First-principles data

[r2SCAN+rVV10] Ca2TlCs3Br9 in P-3m1, #164: electron density-of-states effective mass = 3.3 mₑ, conduction band effective density of states Nc at 300 K = 1.5e+20 cm^-3, separation between the lowest conduction band and the next one of the same spin = 3.80 eV, effective hole mass = 5.4 mₑ, hole density-of-states effective mass = 6.3 mₑ, effective density of states in the valence band at 300 K = 4e+20 cm^-3
[DFT (r2SCAN)] rocksalt ThN in Fm-3m, #225: average Bader volume of Th = 20.4 Å^3, average Bader volume of N = 14.2 Å^3
[DFT (r2SCAN)] AlRhSc in P-62m, #189: imaginary part of the interband dielectric function at 0.5 eV = 96, imaginary part of the interband dielectric function at 0.75 eV = 69, imaginary part of the interband dielectric function at 1 eV = 38, imaginary part of the interband dielectric function at 1.25 eV = 28, imaginary part of the interband dielectric function at 1.5 eV = 21, imaginary part of the interband dielectric function at 2 eV = 16
[DFT (r2SCAN)] Pt3Bi3O11 in Pn-3, #201, (100) surface: γ_surf = 1.2 J/m^2